{"formula": "TiV4B4P3", "sg": "No. 187", "xc": "DFT (PBEsol)", "electron-phonon resistivity at 300 K [μΩ-cm]": 19.1}
{"formula": "beryllium", "sg": "No. 194", "case": "+1.2% uniaxial strain along [0001]", "expt.": "unstrained Be (α hcp, P63/mmc): resistivity 4 μΩ cm (293 K)", "xc": "r2SCAN meta-GGA", "remark": "doubtful", "electron-phonon resistivity at 300 K [μΩ-cm]": 3.3}
{"formula": "titanium", "sg": "No. 225", "expt.": "Ti (hexagonal): resistivity 42 μΩ cm (ideal (bulk) value)", "xc": "r2SCAN meta-GGA", "electron-phonon resistivity at 300 K [μΩ-cm]": 39.7}
{"formula": "KCu2Se2", "sg": "No. 139", "xc": "r2SCAN meta-GGA", "electron-phonon resistivity at 300 K [μΩ-cm]": 47.7}
{"formula": "Li3Ce3BeB2", "sg": "No. 189", "xc": "r2SCAN meta-GGA", "electron-phonon resistivity at 300 K [μΩ-cm]": 246.5}
{"formula": "Pt2Al3", "sg": "No. 164", "xc": "r2SCAN meta-GGA", "electron-phonon resistivity at 300 K [μΩ-cm]": 6.0}
{"formula": "CaYSe2", "sg": "No. 123", "xc": "r2SCAN meta-GGA", "electron-phonon resistivity at 300 K [μΩ-cm]": 25.0}
{"formula": "rock-salt zirconium(IV) carbide", "case": "+2.25% biaxial strain in the (001) plane, other dimensions held", "expt.": "unstrained ZrC (cubic, Fm-3m): resistivity 43 μΩ cm (approximate)", "xc": "r2SCAN meta-GGA", "electron-phonon resistivity at 300 K [μΩ-cm]": 23.0}
{"formula": "NaZnGe", "sg": "No. 129", "case": "on the lattice of NaAlGe", "xc": "DFT (PBEsol)", "electron-phonon resistivity at 300 K [μΩ-cm]": 33.9}
{"formula": "Li5In2Al2", "sg": "No. 164", "xc": "r2SCAN meta-GGA", "electron-phonon resistivity at 300 K [μΩ-cm]": 10.9}
{"formula": "Li2AuSn", "sg": "No. 216", "xc": "DFT (PBEsol)", "electron-phonon resistivity at 300 K [μΩ-cm]": 10.0}
{"formula": "Ti3AlB", "sg": "No. 221", "xc": "DFT (PBEsol)", "electron-phonon resistivity at 300 K [μΩ-cm]": 49.0}
{"formula": "InAlNSb", "sg": "No. 160", "xc": "DFT (PBEsol)", "electron-phonon resistivity at 300 K [μΩ-cm]": 42.1}
{"formula": "A15 Nb3Ir", "case": "on the lattice of Nb3Au", "xc": "DFT (PBEsol)", "electron-phonon resistivity at 300 K [μΩ-cm]": 40.5}
{"formula": "β-cobalt monoaluminide", "case": "+1.5% biaxial strain in the (111) plane", "expt.": "unstrained CoAl (Pm-3m): resistivity 16.6 μΩ cm", "xc": "DFT (PBEsol)", "electron-phonon resistivity at 300 K [μΩ-cm]": 4.1}
{"formula": "CsCl-type LiAg", "sg": "No. 221", "xc": "DFT (PBEsol)", "electron-phonon resistivity at 300 K [μΩ-cm]": 7.4}
{"formula": "Sc2InC", "sg": "P63/mmc", "xc": "DFT (PBEsol)", "electron-phonon resistivity at 300 K [μΩ-cm]": 31.0}
{"formula": "cobalt monotelluride", "sg": "No. 194", "xc": "r2SCAN meta-GGA", "electron-phonon resistivity at 300 K [μΩ-cm]": 20.6}
{"formula": "copper", "case": "-0.8% biaxial strain in the (001) plane", "expt.": "unstrained Cu (fcc, Fm-3m): resistivity 1.67 μΩ cm (293 K)", "xc": "r2SCAN meta-GGA", "electron-phonon resistivity at 300 K [μΩ-cm]": 1.7}
{"formula": "Y2Ni2Sn", "sg": "No. 71", "xc": "DFT (PBEsol)", "electron-phonon resistivity at 300 K [μΩ-cm]": 34.3}
{"formula": "PtAg", "sg": "No. 123", "case": "on the lattice of PtZn", "xc": "DFT (PBEsol)", "electron-phonon resistivity at 300 K [μΩ-cm]": 3.9}
{"formula": "LiAg2Al5", "sg": "No. 166", "xc": "r2SCAN meta-GGA", "electron-phonon resistivity at 300 K [μΩ-cm]": 9.1}
{"formula": "AlB2-type titanium diboride", "case": "+2% biaxial strain in the (0001) plane, other dimensions held", "expt.": "unstrained TiB2 (C32 hexagonal, P6/mmm): resistivity 9 μΩ cm", "xc": "r2SCAN meta-GGA", "electron-phonon resistivity at 300 K [μΩ-cm]": 8.3}
{"formula": "rock-salt scandium monoselenide", "sg": "No. 225", "xc": "r2SCAN meta-GGA", "remark": "doubtful", "electron-phonon resistivity at 300 K [μΩ-cm]": 86.5}
{"formula": "fluorite-type scandium(II) hydride", "sg": "No. 225", "xc": "r2SCAN meta-GGA", "electron-phonon resistivity at 300 K [μΩ-cm]": 15.0}
{"formula": "rock-salt columbium carbide", "case": "+1.6% biaxial strain in the (111) plane", "expt.": "unstrained NbC (Fm-3m): resistivity 19 μΩ cm", "xc": "DFT (PBEsol)", "electron-phonon resistivity at 300 K [μΩ-cm]": 20.4}
{"formula": "Ir2TaAl", "sg": "No. 139", "xc": "r2SCAN meta-GGA", "electron-phonon resistivity at 300 K [μΩ-cm]": 25.3}
{"formula": "Li5Cd", "sg": "No. 189", "xc": "r2SCAN meta-GGA", "electron-phonon resistivity at 300 K [μΩ-cm]": 15.0}
{"formula": "antiperovskite Ti3InC", "sg": "No. 221", "xc": "r2SCAN meta-GGA", "electron-phonon resistivity at 300 K [μΩ-cm]": 43.9}
{"formula": "Y3AlBr3", "sg": "No. 221", "xc": "r2SCAN meta-GGA", "electron-phonon resistivity at 300 K [μΩ-cm]": 29.4}
{"formula": "ε-tantalum(III) nitride", "sg": "No. 189", "case": "+3% shear strain between [11-20] and [1-100]", "expt.": "unstrained TaN (ε, P-62m): resistivity 128 μΩ cm", "xc": "DFT (PBEsol)", "electron-phonon resistivity at 300 K [μΩ-cm]": 11.0}
{"formula": "Mg2Ni3P", "sg": "No. 166", "xc": "DFT (PBEsol)", "electron-phonon resistivity at 300 K [μΩ-cm]": 15.3}